First-principles data

sodium mercury arsenide (NaHg₄As₃) (space group P4/mmm, no. 123) by DFT (PBEsol) (remark: doubtful: it relaxed to a cell whose proportions differ from the given one's by over 8%) → volume of the conventional unit cell 170.0 Å³, number of formula units Z 1
Ruddlesden–Popper Ti₃Eu₂K₂O₁₀ by r2SCAN meta-GGA → unit cell volume (34 atoms) 437.9 Å³
barium palladium phosphide (BaPd₂P₂) (space group P4/mmm, no. 123) by PET-OMat-S (machine-learned potential) → cell volume 106.6 Å³, number of formula units Z 1
TlNa₄Cl₄Br (space group C2/m, no. 12) by DFT (PBEsol) → volume of the conventional unit cell (Z = 2) 491.4 Å³
Ca4AlGa3As4O4 (space group Cm) by MACE-MPA-0+D3(BJ) (machine-learned potential) → unit cell volume 592.6 Å³, number of formula units Z 2
SrSb₂Te₁₀ (space group C222₁, no. 20) by r2SCAN meta-GGA → cell volume V 1955 Å³, number of formula units Z 4
ruthenium gallium germanide (Ru₆GaGe) (space group P6̄m2, no. 187) by DFT-LDA → volume of the unit cell 106.6 Å³, number of atoms in the cell 8
scandium cobalt aluminum silicide (Sc₃CoAl₃Si₂) (space group P6̄2m, no. 189) by DFT-LDA → volume of the conventional unit cell 140.4 Å³, number of atoms in the cell 9
Au₂Ba₄AsP (space group P2/m, no. 10) by DFT (PBEsol) → conventional cell volume 282.4 Å³, number of formula units Z 1
BaSrMgAg intermetallic (space group F4̄3m, no. 216) by r2SCAN meta-GGA → volume of the conventional unit cell (16 atoms) 567.7 Å³, volume per atom 35.48 Å³
CsCl-type ZnAg by DFT (PBEsol) → volume of the unit cell 30.37 Å³, number of formula units Z 1, volume per atom 15.19 Å³
strontium manganese iron oxide (Sr₂MnFeO₆) (space group P4/mmm, no. 123) by SevenNet-l3i5 (machine-learned potential) → conventional cell volume (Z = 1) 119.1 Å³, volume per atom 11.91 Å³
aluminum oxybromide (AlOBr) (space group Pmmn, no. 59) by HSE06+D3 → conventional cell volume 95.94 Å³, number of formula units Z 2
Ni4Cu3Ge (space group Pmma) by r2SCAN meta-GGA → conventional cell volume (Z = 2) 177.6 Å³, volume per atom 11.10 Å³
Ga₂InCd₃Sb₃S₃ (space group Cm, no. 8) by HISS+SOC → volume of the conventional unit cell (Z = 2) 665.4 Å³
indium aluminum antimonide (In₂AlSb₃) (space group P3m1, no. 156) by MACE-MPA-0 (machine-learned potential) → unit cell volume (6 atoms) 203.6 Å³